Computed values

Task: estimate the DFT-r2SCAN result for CaZn2Sn in Fm-3m.
Answer: unit-cell volume 337.4 Å³ and number of formula units Z 4

Task: estimate the DFT-r2SCAN result for lithium nickel oxide (LiNiO<sub>2</sub>) in C2/m.
Answer: unit-cell volume (8 atoms) 66.32 Å³ and volume per atom 8.290 Å³